Calculated properties

tetragonal CaIn<sub>6</sub>Sn (P4/mmm, no. 123), Mg-for-In substitution (Mg<sub>In</sub>) (site 1 of 2), 1 in 24 by r2SCAN+D3(BJ) -> energy of substitution -0.02 eV
YZr3Zn8 (P3m1) by DFT (r2SCAN) -> average Bader volume of Y 15.8 Å3, average Bader volume of Zr 17.6 Å3, average Bader volume of Zn 17.2 Å3